AgCsF3 (100) (space group I4/mcm, #140), F-terminated, with CsAgF beneath, from the bulk band edges by HSE06 hybrid DFT → conduction band minimum below the vacuum level 5.8 eV
CsSbP2O8 (10-11) (space group P-3, #147), terminated by half a plane of Cs, with O beneath, from the bulk band edges by r2SCAN meta-GGA → conduction band minimum below the vacuum level 3.6 eV
Zn3Cd3S4Se2 (100) (space group C2, #5), 18.1 Å slab by r2SCAN+SOC → conduction band minimum below the vacuum level 4.1 eV
CdHg2SeS2 (110) (space group Cmc21, #36), Hg2S2-terminated, with HgCdSeS beneath, from the bulk band edges by HSE06 hybrid DFT → conduction band minimum below the vacuum level 4.7 eV
BiIn2GaS6 (space group P21/m), (10-1) surface, ending in S (out of InS) over In (out of InS) and S, from the bulk band edges by r2SCAN+rVV10 → conduction band minimum below the vacuum level 4.2 eV
Mg2CdZnSe4 (space group I-42m), (100) surface, 14.8 Å film by r2SCAN meta-GGA → conduction band minimum below the vacuum level 5.3 eV
Bi2Sb2S3Se3, neutral sulfur-on-bismuth antisite (S_Bi) (3-fold site) in a sheet, 30-site supercell by GGA-PBEsol (remark: doubtful: it relaxed to a cell whose proportions differ from the given one's by over 8%) → conduction band minimum below the vacuum level 5.3 eV
BaCaMgSbAs (space group Cmc21), (100) surface, ending in BaCaMgSbAs over BaCaMgSbAs, from the bulk band edges by HSE06 hybrid DFT → conduction band minimum below the vacuum level 2.8 eV
ZnS (10-10) (space group P3m1, #156), terminated by ZnS (out of Zn3S3), with Zn2S2 beneath, from the bulk band edges by HSE06 hybrid DFT → conduction band minimum below the vacuum level 3.4 eV [observed: ZnS (cubic, F-43m): surface electron affinity 3.9 eV (298 K)]
Cs2TlBr5 (space group Pnma), (101) surface, ending in CsTlBr over Br, from the bulk band edges by r2SCAN+rVV10 → conduction band minimum below the vacuum level 4.7 eV
MoN2 (space group P-6m2), (10-10) surface, ending in 2 N over Mo, from the bulk band edges by HSE06 hybrid DFT → conduction band minimum below the vacuum level 4.0 eV
Ag2TeO3 (100) (space group P21/c, #14), Ag2O-terminated, with TeO beneath, from the bulk band edges by r2SCAN meta-GGA → conduction band minimum below the vacuum level 3.2 eV
AlGa4As5 (100) (space group I-4, #82), 18.0 Å slab by HSE06 hybrid DFT → conduction band minimum below the vacuum level 3.4 eV